zincospiroffite (Zn₂Te₃O₈) by r2SCAN with HSE06 band edges => p type limit above valence band 1.26 eV, n type limit below conduction band 1.35 eV
GaSb (110) on top of Ba₄Ta₂O₉ (0001), lattice match 2 by r2SCAN+rVV10 => work of separation 0.451 J/m², shortest distance across 2.03 Å, interface dipole 2.16 eV
Sn₂AgKBr₆ in P1, triclinic by r2SCAN+rVV10 shifted to the HSE06 gap => refractive index at long wavelengths 2.15, electronic permittivity 4.63, refractive index at 589 nm 2.28, birefringence at long wavelengths 0.122, birefringence at 589 nm 0.173, Abbe number 11
Sc7BBr12 in R-3 by r2SCAN+rVV10 => distance to the next valence band of its spin 0.11 eV
Mg₅Zr in P2/m, monoclinic by r²SCAN (remark: doubtful: a label or description may not fit the structure that was computed) => lattice constant a 4.525 Å, lattice constant b 4.607 Å, lattice constant c 6.776 Å
GaSiO₃ in P3̄1m, trigonal by r2SCANh, of the electrons alone, at long wavelengths => birefringence 0.057, refractive index 1.790
SnZnHf₄O₂ in P6̄m2, hexagonal by SevenNet-l3i5 (machine-learned potential) => lowest optical phonon at the zone centre (negative if imaginary) 33.86 cm⁻¹
C₂CdN₂Se₂ in C2/m, monoclinic, at a pressure of 0.5 GPa by MS-PBEl => computed band gap 1.53 eV
Ti3Nb2C4 in C2/m, (001) surface, 6.5 Å film by DFT-LDA (remark: doubtful: it includes the strain energy of another functional's geometry) => surface energy 2.90 J/m2
ferrosilite (FeSiO₃) in Pbca, orthorhombic by PBE+D3 (remark: D3 may have made this false; it relaxed far from the starting structure) => spin moment of Fe 3.36 μB
In₄AsP₃ in Amm2, orthorhombic by r2SCAN+rVV10 => percent change of axes for 1 percent of volume (a) 0.34, percent change of axes for 1 percent of volume (b) 0.34, percent change of axes for 1 percent of volume (c) 0.32
Hg₂CuBSe₄ in I4̄, tetragonal by HSE06 with spin-orbit coupling where it matters, at 300 K => density-of-states mass of the holes in HSE06 0.45 mₑ